Computed values

AlGaCa in P6_3/mmc was studied in optB88-vdW (remark: doubtful: it includes the strain energy of another functional's geometry), where its E_f equals -0.47 eV atom⁻¹.